compound	space group	system	method	result
Y2RuSnSi	C2/m, monoclinic	-	r2SCAN	ratio of absorption cross-section to particle volume for a small sphere suspended in water at wavelengths of 400 to 700 nm 14 μm²/μm³; ratio of absorption cross-section to particle volume for a small sphere suspended in water at wavelengths of 700 to 1350 nm 6.2 μm²/μm³
Li4Ca2MgSi2N6	C2/m	interstitial H	r2SCAN with HSE06 band edges	(1+/1−) CTL above the VBM 2.96 eV; (1+/1−) CTL below the CBM 1.63 eV
Ba2Pd2Ge	Fdd2, orthorhombic	-	r2SCAN	Ba-site Vzz -13.5 ×10²¹ V/m²; ηQ(Ba) 0.61; magnitude of CQ(Ba) 77.0 MHz; highest ν_NQR(Ba) 40.8 MHz; Pd-site Vzz -14.3 ×10²¹ V/m²; ηQ(Pd) 0.65
ErLuH2O2(201)	P-4m2, tetragonal	-	r2SCAN	surface energy 1.12 J/m^2